When Na2Cu2MoO6 in C2 is calculated with PBEsol, the volume of the unit cell is 268.2 Å³ and the number of atoms in the cell is 22.
When Ge₂BiAsTe₅ in Cm, no. 8 is calculated with MACE-MPA-0 (machine-learned potential), the volume of the unit cell (18 atoms) is 574.1 Å³.
When SnGeTe₂ in Pmn2₁, no. 31 is calculated with LDA, the volume of the unit cell (8 atoms) is 226.4 Å³.
When 1T-titanium(IV) selenide is calculated with PBE+D3(BJ), the volume of the unit cell is 61.51 Å³ and the number of formula units Z is 1.
When Sn2Si2CGe3 in Amm2 is calculated with HSE06, the volume of the unit cell (16 atoms) is 343.4 Å³.
We ran r2SCAN+rVV10 on TlSnBr₃ in Cmcm, no. 63 and found that its volume of the unit cell (Z = 4) is 658.0 Å³.
We ran r2SCAN on ReGa₂₆As₂₇ in F4̄3m, no. 216 and found that its volume of the unit cell (216 atoms) is 4910 Å³.
We ran r2SCAN on Ni₂Al in C2/m, no. 12 and found that its volume of the unit cell is 134.8 Å³, its number of atoms in the cell is 12 and its volume per atom is 11.23 Å³.
When PdAuCoSn2 in P3m1 is calculated with r2SCAN+rVV10, the volume of the unit cell (Z = 1) is 89.07 Å³.
When LaRuFeP₂ in I4̄m2, no. 119 is calculated with r2SCAN, the volume of the unit cell is 168.9 Å³, the number of atoms in the cell is 10 and the volume per atom is 16.89 Å³.
When Cd5Hg3Se6Te2 in R3m is calculated with r2SCAN+D3(BJ), the volume of the unit cell (hexagonal axes, 48 atoms) is 1445 Å³.
We ran LDA on ZrCdMg₂ in P4/mmm, no. 123 and found that its volume of the unit cell is 79.96 Å³ and its number of formula units Z is 1.
We ran r2SCAN on Ir₉HgSn₈Bi₂ in R3̄m, no. 166 and found that its volume of the unit cell (hexagonal axes) is 1259 Å³ and its number of formula units Z is 3.
When VPd₂Cd in Cmmm, no. 65 is calculated with HSEsol, the volume of the unit cell is 118.6 Å³, the number of formula units Z is 2 and the volume per atom is 14.83 Å³.
When Li3SrAlTe4 in P-43m is calculated with r2SCAN, the volume of the unit cell (Z = 1) is 284.2 Å³.
We ran SevenNet-0+D3(BJ) (machine-learned potential) on In₂GaAlN₄ in R3m, no. 160 and found that its volume of the unit cell (hexagonal axes) is 318.7 Å³ and its number of formula units Z is 3.
When Ag₇Ni₂ in I4/mmm, no. 139 is calculated with r2SCAN, the volume of the unit cell is 282.7 Å³ and the number of atoms in the cell is 18.
When ZrNi₂Cd₃ in Fd3̄m, no. 227 is calculated with r2SCAN, the volume of the unit cell is 1668 Å³, the number of formula units Z is 16 and the volume per atom is 17.37 Å³.
We ran HSE06 on Ti₂CuPdAl₂ in C2/m, no. 12 and found that its volume of the unit cell is 182.4 Å³ and its number of atoms in the cell is 12.
When IrNi₃Si₄ in Pm, no. 6 is calculated with r2SCAN, the volume of the unit cell (Z = 1) is 100.8 Å³.
When AgRu in P6̄m2, no. 187 is calculated with PBE, the volume of the unit cell is 31.31 Å³ and the number of formula units Z is 1.
When zinc-blende lanthanum mononitride is calculated with PET-MAD-S 1.6 (machine-learned potential), the volume of the unit cell is 172.3 Å³ and the number of atoms in the cell is 8.
We ran r2SCAN on AgAlClBr₃ in P1, no. 1 and found that its volume of the unit cell is 191.5 Å³ and its number of atoms in the cell is 6.
We ran MACE-MPA-0 (machine-learned potential) on InGaAl₂S₆ in P3̄m1, no. 164 and found that its volume of the unit cell is 201.4 Å³ and its number of atoms in the cell is 10.